Formula & Symmetry & Case & Functional & Remark & Relaxation energy E_rel (hole capture, initial charge -1) [eV] & Average vibrational quantum for hole capture by a center of charge -1 [meV] & Luminescence band width at 300 K for capture of a hole by the defect with charge -1 [eV] \\
\hline
DyNbO4 & I41/a & V on Nb's site & r2SCAN with HSE06 band edges & further charges may be stable & 1.08 & 75 & 0.71 \\